Computed values

When SnZnSSe (Pmmn, orthorhombic) is calculated with DFT (PBEsol), the volume of the unit cell (Z = 2) is 170.2 Å³.
We ran HSE06 hybrid DFT on CsYW<sub>2</sub>O<sub>8</sub> (P2/c, monoclinic) and found that its volume of the unit cell is 397.9 Å³ and its number of formula units Z is 2.
We ran DFT-LDA on PCl<sub>2</sub>Br (P1, triclinic) and found that its volume of the unit cell (Z = 1) is 107.1 Å³.
When Ga<sub>3</sub>AlN<sub>2</sub>P<sub>2</sub> (P3m1, trigonal) is calculated with PET-MAD-S 1.6 (machine-learned potential), the volume of the unit cell is 122.4 Å³ and the number of formula units Z is 1.
When tetragonal zircon BiVO4 (I41/amd) is calculated with PET-MAD-S 1.6 (machine-learned potential), the volume of the unit cell (Z = 4) is 342.2 Å³.
We ran HSE06 hybrid DFT on Zn<sub>2</sub>AlPN<sub>4</sub> (Pmn2<sub>1</sub>, orthorhombic) and found that its volume of the unit cell is 166.4 Å³, its number of formula units Z is 2 and its volume per atom is 10.40 Å³.
We ran PET-OMAD-S (machine-learned potential) on cubic WO<sub>3</sub> and found that its volume of the unit cell is 55.13 Å³ and its number of formula units Z is 1.
We ran DFT (PBEsol) on Ba<sub>2</sub>CuAgC (P4/mmm, tetragonal) and found that its volume of the unit cell is 124.2 Å³ and its number of formula units Z is 1.
When NbRu2Zn (Fm-3m) is calculated with vdW-DF2, the volume of the unit cell is 254.2 Å³ and the number of formula units Z is 4.
When ZrAl2 (P6/mmm) is calculated with TM, the volume of the unit cell (3 atoms) is 53.12 Å³ and the volume per atom is 17.71 Å³.
When SrCu2Si (P63/mmc) is calculated with r2SCAN meta-GGA, the volume of the unit cell is 156.2 Å³ and the number of formula units Z is 2.
When Ag4SrSb2 (R-3m) is calculated with r²SCAN+SOC, the volume of the unit cell (hexagonal axes) is 494.5 Å³ and the number of atoms in the cell is 21.